DFT results

According to r²SCAN + spin-orbit coupling, hole transport in alpha-stannous pyrophosphate has a thermoelectric power at 300 K and a carrier density of 1e+18 cm⁻³ of 634 uV/K, a thermoelectric power at 300 K and a carrier density of 1e+19 cm⁻³ of 437 uV/K, a thermoelectric power at 300 K and a carrier density of 1e+20 cm⁻³ of 249 uV/K and a thermoelectric power at 300 K and a carrier density of 1e+21 cm⁻³ of 97 uV/K.
At the r2SCAN level, TbCd3 in P63/mmc shows a zz component of the Cd electric-field-gradient tensor in its principal axis system of -6.14 ×10²¹ V/m² and a ηQ(Cd) of 0.96.